First-principles data

compound, space group, theory, zero-point volume expansion [% of volume], equilibrium volume at 300 K [Å³ per atom], mass density at 300 K [g/cm3], static bulk modulus B0 [GPa], modulus of hydrostatic compression at a temperature of 0 K [GPa], modulus of hydrostatic compression at a temperature of 300 K [GPa]
Mn3Co20B6, #225, r2SCAN, 0.79, 9.94, 8.11, 206, 200, 195